First-principles data

1. Cu3PS4 in Pmn21: DFT-r2SCAN powder SHG coefficient 12.6 pm/V, largest second-harmonic generation d coefficient for all-parallel polarisations 27.1 pm/V, nonlinear optical Miller delta δ_M 0.028 pm/V
2. C2AS (Ca₂Al₂SiO₇) in P2₁, monoclinic: DFT-r2SCAN powder SHG coefficient 0.24 pm/V, largest second-harmonic generation d coefficient for all-parallel polarisations 0.36 pm/V, nonlinear optical Miller delta δ_M 0.040 pm/V